Simulation summary

crystal, symmetry, method, result
ErMo(CN)8·4H2O, "P4/nmm, tetragonal", r²SCAN+rVV10, unit cell volume (Z = 2) 828.0 Å³
BeB2O4, Pna21, r2SCAN, cell volume V (28 atoms) 197.4 Å³
LuNbO3, "Ima2, orthorhombic", r²SCAN+rVV10, conventional cell volume 486.0 Å³; number of formula units Z 8; volume per atom 12.15 Å³
Pb4Sn3S7, "Imm2, orthorhombic", LDA, unit-cell volume (28 atoms) 669.6 Å³
trigonal Te, -, PBE+rVV10L, volume of the conventional unit cell 100.3 Å³; number of atoms in the cell 3
B2 RhAl, "Pm-3m, cubic", PBE, unit cell volume (2 atoms) 27.04 Å³; volume per atom 13.52 Å³
TiO2, C2/m, vdW-DF-C09, unit cell volume 208.7 Å³; number of formula units Z 6
ordered AlAs0.25Sb0.75, "Pmm2, orthorhombic", r2SCAN, unit cell volume 221.6 Å³; number of atoms in the cell 8
Li2Cd3(SeO3)4, "P-1, triclinic", r2SCAN, unit cell volume 619.5 Å³; number of atoms in the cell 42; volume per atom 14.75 Å³
AgBi2PuO8, C2/m, r2SCAN, unit cell volume (Z = 2) 368.6 Å³
TiTe2, "Fd-3m, cubic", CHGNet 0.3.0 (machine-learned potential), cell volume 1402 Å³; number of formula units Z 16
P-Ti3AlC, -, r2SCAN, conventional cell volume 72.35 Å³; number of atoms in the cell 5
Sr2BiTaO6, P4/mmm, PBEsol, unit-cell volume (Z = 1) 151.9 Å³
Ni2AuAgSn4, "P2/m, monoclinic", HSE06, unit cell volume (8 atoms) 156.5 Å³; volume per atom 19.56 Å³
LiCu5Mg3Zn4Al4Se16, "P1, triclinic", r2SCAN, volume of the conventional unit cell (Z = 1) 741.5 Å³
Mg2SnO4, "Pnma, orthorhombic", r2SCAN, unit-cell volume 324.8 Å³; number of atoms in the cell 28; volume per atom 11.60 Å³
Mo2CrGa, "Ama2, orthorhombic", r2SCAN, unit-cell volume 229.1 Å³; number of atoms in the cell 16
ordered Si0.75Ge0.25O2, "P3, trigonal", PBE, cell volume V (12 atoms) 199.4 Å³; volume per atom 16.62 Å³
Li2MoO3(TeO3), P21/c, SCAN, cell volume V (40 atoms) 484.0 Å³; volume per atom 12.10 Å³
CoAl3O6, "R3, rhombohedral", r2SCAN, volume of the conventional unit cell (hexagonal axes) 255.3 Å³; number of atoms in the cell 30
spinel CdGa2O4, -, r2SCAN, unit cell volume (56 atoms) 639.0 Å³; volume per atom 11.41 Å³
TaRuRhNi, Pmmm, LDA, volume of the unit cell 53.10 Å³; number of formula units Z 1
Ag2BiCuO4, "P1, triclinic", r2SCAN, unit-cell volume 114.3 Å³; number of formula units Z 1
Y4HfZrN6, "C2/m, monoclinic", SCAN+rVV10, unit-cell volume 321.2 Å³; number of formula units Z 2